Simulation summary

| crystal | space group | theory | result |
|---|---|---|---|
| manganese disilicide | P4/mmm, no. 123 | r2SCAN meta-GGA | unit-cell volume (3 atoms) 38.37 Å³ |
| TlGeAsO6 | P312, no. 149 | r2SCAN+rVV10 | cell volume 98.82 Å³; number of atoms in the cell 9; volume per atom 10.98 Å³ |
| Mn3Pd3Si2As | P-62m, no. 189 | r2SCAN meta-GGA | unit cell volume 134.1 Å³; number of formula units Z 1; volume per atom 14.90 Å³ |
| gallium aluminum antimonide Ga5Al3Sb8 | R3m, no. 160 | PET-OMAD-S (machine-learned potential) | conventional cell volume (hexagonal axes) 1380 Å³; number of formula units Z 3; volume per atom 28.75 Å³ |
| pyrite-type GeN2 | - | DFT (PBEsol) | unit cell volume 103.0 Å³; number of atoms in the cell 12 |
| Ca12Fe8Zr7Si5O48 | P-1, no. 2 | r2SCAN+U | cell volume (Z = 1) 988.0 Å³ |
| FeSi-type manganese monosilicide | - | PET-OMATPES (a learned potential that was trained on r2SCAN), at its own relaxed structure and not DFT's | unit-cell volume (8 atoms) 90.16 Å³; volume per atom 11.27 Å³ |
| ordered In0.5Ga0.25Al0.25N | Pm, no. 6 | MACE-MPA-0 (machine-learned potential) | volume of the conventional unit cell 107.1 Å³; number of atoms in the cell 8 |
| thallium titanium fluoride Tl2TiF6 | P-3m1, no. 164 | r2SCAN meta-GGA | conventional cell volume (9 atoms) 145.2 Å³ |
| BaPtGa3 intermetallic | I4mm, no. 107 | r2SCAN meta-GGA | unit cell volume (10 atoms) 218.4 Å³ |
| Ba6Sr intermetallic | R-3m, no. 166 | r2SCAN meta-GGA | unit-cell volume (hexagonal axes, 21 atoms) 1357 Å³ |
| Ba3Sr3Zn2CdGa3 | Imm2 | r2SCAN meta-GGA | unit cell volume 773.3 Å³; number of formula units Z 2; volume per atom 32.22 Å³ |